KCN (Pmmn); AM05; volume of the conventional unit cell: 140.2 Å³; number of atoms in the cell: 6
WRe₂Ni₂Os (P2₁/m); r²SCAN; volume of the conventional unit cell (12 atoms): 160.2 Å³